Simulation summary

Ag4Sn3Se8 (R-3m)
functional: PBEsol
near-Fermi-level density of states (DOS, window half-width ≈ 0.4 eV): 0.305 states/eV per atom

Ti5AuIn4 (P4/mmm)
functional: r²SCAN
Ti-3d N(EF) per eV per Ti atom: 0.96
Au-5d N(EF) per eV per Au atom: 0.11
In-5s N(EF) per eV per In atom: 0.010
In-5p N(EF) per eV per In atom: 0.094

ordered Ta0.75Nb0.25C (Cmmm)
functional: r²SCAN
Ta-5d N(EF) per eV per Ta atom: 0.40
Nb-4d N(EF) per eV per Nb atom: 0.58
C-2p N(EF) per eV per C atom: 0.14

melt-quenched amorphous SiYAlOxNy (Si:Y:Al = 49:30:21, O:N = 82:18)
functional: r2SCAN+rVV10
remark: a learned potential made the glass
Cahill-Pohl minimum thermal conductivity at 300 K: 1.1 W/m-K
high-temperature amorphous limit of thermal conductivity (Cahill–Pohl): 1.4 W/m-K
longitudinal acoustic (LA) sound velocity vLA: 6.33 km s⁻¹
transverse acoustic velocity: 3.49 km s⁻¹